Calculated properties

[PET-OMat-S (machine-learned potential)] MgCd2Se2Te (space group Cmc2_1, No. 36): unit-cell volume (24 atoms) = 740.3 Å³